DFT results

HSE06 gives Ti<sub>5</sub>WO<sub>13</sub> (P-1) (remark: without LO-TO splitting) a highest zone-center phonon frequency of 996 cm-1.

r2SCAN+rVV10 predicts that Cu(001) on HfO2(101) (tetragonal zirconia structure) (remark: this method failed a lab check: a work of adhesion's change between two substrates) has a work of separation of 1.08 J/m², a work of adhesion (at most twice the metal's surface energy) of 1.08 J/m² and a contact angle of 118 degrees.

r2SCAN with HSE06 band edges gives Eu<sub>La</sub> in lanthanum orthoantimonate (P2<sub>1</sub>/c) a unpaired electrons (charge +1) of 5, a unpaired electrons (charge 0) of 6 and a unpaired electrons (charge -1) of 7.

HSE06 predicts that MgTiV(PO4)3 (Cc) has a sizes of the largest moments within atomic spheres (V) of 1.50 μB.

r2SCAN + spin-orbit coupling gives FeCu8 (I4/mmm) an orbital moments (spins along a, Fe) of 0.050 μB.

r2SCAN gives Fe6CoPd (R-3m) a mean interband ε2 from 800 to 2500 nm of 39.

r2SCAN gives ScZr<sub>2</sub>Ru<sub>5</sub>Si<sub>2</sub> (P4/mbm) an interband ε2 (3 eV) of 19 and an interband ε2 (5 eV) of 14.

r2SCAN+rVV10 predicts that a Rh(001) coating on TiO2-terminated SrTiO<sub>3</sub>(001) (remark: this method failed a lab check: a work of adhesion's change between two substrates) has a work of separation of 1.79 J/m², a work of adhesion (at most twice the metal's surface energy) of 1.79 J/m² and a contact angle of 115 degrees.

HSE06+D3(BJ) gives TiNBr (R-3m) (-2% uniaxial strain along [11-20]) a lowest optical phonon at the zone centre (negative if imaginary) of 87.27 cm⁻¹.

PET-OMat-S (machine-learned potential) predicts that BaMg2Sb2 (P-3m1) has a mean lattice thermal conductivity at 300 K of 4.520 W/(m K), a lattice thermal conductivity across the c axis at 300 K of 4.597 W/(m K), a lattice thermal conductivity along the c axis at 300 K of 4.365 W/(m K) and a mean lattice thermal conductivity at 300 K with a single isotope of each element of 4.585 W/(m K).

r2SCAN predicts that Ca<sub>2</sub>Pd<sub>6</sub>InB (C2/m) has a permittivity at 633 nm (ε1) of -2.2 and a permittivity at 633 nm (ε2) of 23.

HSE06 predicts that SrRuTeO<sub>6</sub> (P312) (at 20 GPa) has a volume of 12.1 Å³/atom.

r2SCAN predicts that filled skutterudite BaRu<sub>4</sub>Sb<sub>12</sub> has a highest phonon frequency of 218 cm-1, a mean phonon frequency of 138 cm-1, a Debye temperature of the mean phonon frequency of 264 K, a widest phonon gap of 0 cm-1, a zero point energy of 25.6 meV/atom and an isochoric specific heat at 298 K of 0.203 J/(g K).

r2SCAN gives Ba<sub>3</sub>Rh<sub>4</sub>Cu<sub>2</sub> (C2/m) an electrons per atom (filled shells, Ba 5p) of 6.0, a band centre from the Fermi level (filled shells, Ba 5p) of -13.61 eV, an electrons per atom (filled shells, Rh 4d) of 8.6, a band centre from the Fermi level (filled shells, Rh 4d) of -2.13 eV, an electrons per atom (filled shells, Cu 3d) of 9.8 and a band centre from the Fermi level (filled shells, Cu 3d) of -2.55 eV.

r2SCAN predicts that RuMo2Se4 (P-1) has an elastic constant (C24) of -3.2 GPa, an elastic constant (C25) of 2.4 GPa, an elastic constant (C26) of -4.5 GPa, an elastic constant (C34) of 2.6 GPa, an elastic constant (C35) of -12.3 GPa and an elastic constant (C36) of 1.3 GPa.

PBEsol predicts that Au<sub>2</sub>HgGeTe<sub>4</sub> (I-42m) has a density of states within about 0.2 eV of the Fermi level of 0.170 states/eV per atom.

r2SCAN gives Pt2Te2SeS (Pm) a mean distance from the Pt site to its 6 nearest neighbours of 2.591 Å.

r2SCAN gives Ba3NpHf2O9 (P-3m1) an energy above hull of 19 meV/atom, a cohesive energy of 6.81 eV/atom, a density of 8.22 g/cm³ and a formation energy with spin-orbit coupling of -3.552 eV/atom.

HSE03 predicts that iridium(311) surface (10.4 Å film) has a density of states within about 0.2 eV of the Fermi level of 0.880 states/eV per atom.

PBEsol predicts that Ti<sub>3</sub>Fe<sub>6</sub>InGa<sub>2</sub> (Immm) has a net magnetic moment of 0.22 μB/atom.

r2SCAN+U shifted to the HSE06 gap gives Na<sub>2</sub>NiPd<sub>2</sub>O<sub>6</sub> (C2/m) a refractive index at long wavelengths of 2.38, an electronic permittivity of 5.67, a refractive index at 589 nm of 2.56, a birefringence at long wavelengths of 0.375, a birefringence at 589 nm of 0.462 and an onset of direct absorption at 1 per μm of 2.77 eV.

r2SCAN predicts that Tl<sub>2</sub>UO<sub>6</sub> (P321) has an electron self-trapping energy of 0.03 eV and a depth of the self-trapped electron's level of 0.60 eV.

r2SCAN predicts that BaGe(BO<sub>3</sub>)<sub>2</sub> (R-3) has a highest phonon frequency of 1390 cm-1, a highest longitudinal phonon frequency at gamma of 1390 cm-1, a mean phonon frequency of 528 cm-1, a Debye temperature of the mean phonon frequency of 1013 K, a widest phonon gap of 206 cm-1 and a zero point energy of 98.2 meV/atom.

PBEsol gives Vac<sub>F</sub><sup>×</sup> (site 1 of 3) in LaZnF<sub>5</sub> (C2/c) (28-atom cell, from the pure elements) a formation energy of 5.75 eV.